First-principles data

D03 Fe3Al; SCAN; density of states within about 0.2 eV of the Fermi level: 0.989 states/eV per atom; mean Fermi velocity: 2.870 10⁵ m/s; spin polarisation near the Fermi level: -64.76 %; largest spin moment on one atom: 2.570 μB; vs experiment: ordered moment = 1.46 μB (for Fe, Fe II site, average)